{"formula": "bismuth monotelluride", "sg": "Fm-3m", "xc": "BEEF-vdW", "conventional cell volume (8 atoms) [Å³]": 283.7}
{"formula": "RuZn3", "sg": "I4/mmm", "xc": "DFT (r2SCAN)", "conventional cell volume [Å³]": 216.2, "number of formula units Z": 4}
{"formula": "MoGeSi", "sg": "I4mm", "xc": "DFT-PBEsol", "conventional cell volume [Å³]": 84.36, "number of formula units Z": 2}
{"formula": "chalcopyrite cadmium germanium diarsenide", "xc": "WC", "conventional cell volume [Å³]": 410.2, "number of formula units Z": 4}